Calculated properties

r2SCAN gives Cs3VSe4 (space group I-43m) a volume of the unit cell of 639.4 Å³ and a number of atoms in the cell of 16.
HSE06 predicts that Li2Cu2TiS4 (space group I-42m) has a conventional cell volume (18 atoms) of 345.5 Å³ and a volume per atom of 19.19 Å³.
r2SCAN gives K2Cu3Se3 (space group P-62m) a unit cell volume of 215.8 Å³, a number of formula units Z of 1 and a volume per atom of 26.98 Å³.
MS1 gives rock-salt InAs (space group Fm-3m) a unit cell volume of 183.5 Å³ and a number of atoms in the cell of 8.
r2SCAN+rVV10 predicts that LaSbTe (space group P4/nmm) has a cell volume V of 186.7 Å³ and a number of formula units Z of 2.
PBEsol+D4 predicts that infinite-layer SrCuO2 (space group P4/mmm) has a cell volume V (4 atoms) of 50.98 Å³ and a volume per atom of 12.75 Å³.
PET-OMat-S (machine-learned potential) gives Ge2Si3 (space group R-3m) a unit cell volume (hexagonal axes) of 648.9 Å³, a number of formula units Z of 6 and a volume per atom of 21.63 Å³.
SevenNet-0 (machine-learned potential) predicts that LuScPCl (space group R3m) has a cell volume V (hexagonal axes) of 237.2 Å³ and a number of formula units Z of 3.
PBEsol predicts that LiCoSi (space group P4/nmm) has a unit cell volume (6 atoms) of 82.44 Å³.
PBE+U gives Sr3Cr2MoO9 (space group P63/mmc) a cell volume V (Z = 2) of 381.9 Å³.
PBEsol gives Cd4SnS2Se3 (space group R-3m) a unit cell volume (hexagonal axes, 30 atoms) of 660.8 Å³ and a volume per atom of 22.03 Å³.
PET-OMat-S (machine-learned potential) predicts that NiAs2O6 (space group P-31m) has a volume of the conventional unit cell of 92.00 Å³, a number of atoms in the cell of 9 and a volume per atom of 10.22 Å³.